Q: What does DFT-PBEsol give for TiNiCuSi2 (I-4m2)?
A: The unit cell volume (Z = 2) is 129.0 Å³.